First-principles data

The Pr 3d XPS peak of Pr3Sn5 (Cmcm, no. 63) (reference: fcc praseodymium, in space group 225) was studied in r2SCAN, where its ΔBE equals 0.75 eV, its initial-state core-level shift equals 0.53 eV and its final-state relaxation component of ΔBE equals 0.22 eV.